[r²SCAN] CaYAg4 in Cmmm, orthorhombic: unscreened Drude plasma energy = 4.69 eV, unscreened plasma energy (minimum over polarisation directions) = 4.55 eV, position of the lowest plasmon resonance = 10.45 eV, percentage of solar radiation absorbed by an opaque slab = 45 %, fraction of daylight transmitted by a 10-nm-thick film = 32 %, width of the hyperbolic region = 0.00 eV
[r²SCAN] Ca2NiAgN in P4/mmm, tetragonal: unscreened Drude plasma energy = 3.28 eV, unscreened plasma energy (minimum over polarisation directions) = 2.58 eV, position of the lowest plasmon resonance = 8.07 eV, percentage of solar radiation absorbed by an opaque slab = 49 %, fraction of daylight transmitted by a 10-nm-thick film = 37 %, width of the hyperbolic region = 0.15 eV